1. Cd<sub>2</sub>CaSb<sub>2</sub> [P-3m1, #164]: HSE06 + spin-orbit coupling undoped Seebeck coefficient at 300 K -246 μV K⁻¹, undoped Seebeck coefficient at 600 K -203 μV K⁻¹, undoped Seebeck coefficient at 900 K -152 μV K⁻¹
2. PtBaAs<sub>2</sub> (010) [Cmcm, #63]: r²SCAN+rVV10 surface energy 0.81 J m-2
3. ordered Ta<sub>0.25</sub>Nb<sub>0.75</sub>Cr<sub>2</sub> [P3m1, #156]: DFT (r2SCAN) B<sub>0</sub> 247 GPa
4. SnSr<sub>2</sub>Se<sub>3</sub> [P-3m1, #164]: MACE-MPA-0 (machine-learned potential) lowest optical-branch frequency at the BZ center (negative for an imaginary mode) 32.85 1/cm
5. Rb<sub>2</sub>GeSe<sub>3</sub> [C2/m, #12]: DFT (r2SCAN) r2SCAN-calculated ε<sub>inf</sub> 3.97
6. Ni<sub>7</sub>Co<sub>2</sub> [P-31m, #162]: DFT (r2SCAN) zz component of the Co electric-field-gradient tensor in its principal axis system 3.02 ×10²¹ V/m², EFG asymmetry parameter η at the Co site 0.00, magnitude of the Co quadrupole coupling constant 30.7 MHz, highest NQR transition frequency for Co 6.58 MHz
7. ZnAgCdPt [P4mm, #99]: DFT (r2SCAN) ab-plane electron-phonon resistivity at 300 K 8.074 micro-ohm cm, phonon resistivity ρ<sub>ph</sub> parallel to c at T = 300 K 7.974 micro-ohm cm, λ<sub>ep</sub> 0.344, electron mean free path at 300 K 14.56 nm
8. Mg2ZnTe3 [Cc], ion: Ag, by: interstitial, directions: 1: a learned potential (on structures that it relaxed and DFT didn't) ML-potential diffusion barrier for interstitial silver along the most favourable path 0.24 eV